Simulation summary

When AgCa2CoF8 (Cmmm) is calculated with r2SCAN+U, the Ag 4d PDOS at E_F (states/eV/Ag atom) is 0.40, the Ca 3d PDOS at E_F (states/eV/Ca atom) is 0.004, the Co 3d PDOS at E_F (states/eV/Co atom) is 0.91 and the F 2p PDOS at E_F (states/eV/F atom) is 0.039.